Computed values

Crystal & Symmetry & System & Functional & Remark & Result \\
\hline
ordered Cd$_{0.2}$Zn$_{0.8}$S & No. 160 & - & HISS & - & lowest optical phonon at the zone centre (negative if imaginary) 41.11 cm⁻¹ \\
ε-Cu3Sn & Pmmn & - & r²SCAN & - & unscreened plasma energy of free electrons 7.49 eV; least unscreened plasma energy over polarisations 7.29 eV; lowest plasmon 14.43 eV; sunlight absorbed by an opaque piece 30 %; daylight through a 10 nm film 21 %; width of hyperbolic range 0.00 eV \\
C$_{18}$H$_{42}$B$_{20}$ & No. 2 & - & r2SCAN+rVV10 & - & energy above hull 125 meV/atom; cohesive energy 4.62 eV/atom; density 1.11 g/cm³ \\
(10$\bar{1}$0) NiAs-type AlAs surface & - & terminated by a half layer of Al, with As beneath & r²SCAN & - & surface energy 0.82 J/m² \\
CdCuAgSiTe$_{4}$ & No. 82 & - & r2SCAN+rVV10 & - & energy above competing phases 6 meV/atom \\
Al$_{2}$Sr$_{5}$F$_{16}$ & No. 68 & - & HSE & - & theoretical band gap 9.29 eV \\
PtP$_{2}$O$_{6}$F$_{2}$ & No. 147 & - & r2SCAN+rVV10 & - & volume 12.3 Å³ per atom \\
NpBaO$_{4}$ & No. 57 & - & r²SCAN & - & bulk modulus 101 GPa \\
FeV$_{4}$Ti & No. 12 & - & r²SCAN & - & formation energy -0.02 eV per atom \\
anti-Ruddlesden-Popper Bi$_{2}$Ba$_{4}$O & - & mobile electrons & HSE06 + spin-orbit coupling & - & highest power factor over relaxation time (300 K) 2.2 ×10¹⁰ W/(m K² s); highest power factor over relaxation time (600 K) 6.9 ×10¹⁰ W/(m K² s) \\
BaIrO4 & P-1 & - & r²SCAN & the magnetic order is undecided & largest atomic moment 0.32 μB; magnetisation 0.00 T; lead of parallel spins over the best other order -1 meV per magnetic atom \\
AlTiS$_{3}$ & No. 62 & - & SOGGA & - & density of states within about 0.4 eV of the Fermi level 0.519 states/eV per atom; spin polarisation near the Fermi level 86.37 %; largest spin moment on one atom 0.845 μB \\
film of NbAs$_{2}$ (10$\bar{1}$) on CaB$_{2}$O$_{4}$ (101) & - & - & r2SCAN+rVV10 & this method failed a lab check: work of separation & work of separation 0.28 J/m² \\
Fe$_{5}$CaSi$_{3}$ & No. 63 & - & r²SCAN & - & magnetic moment 1.26 μB per atom \\
VPbNa$_{2}$Cl$_{6}$ & No. 146 & - & r2SCAN+U+rVV10 & - & nearest neighbours (V–Cl) 2.52 Å; nearest neighbours (Na–Cl) 2.69 Å; nearest neighbours (Pb–Cl) 2.83 Å \\
(011) InAg$_{2}$SrGe surface & No. 44 & terminated by a half layer of Sr, with In beneath & r²SCAN & - & work function 2.91 eV \\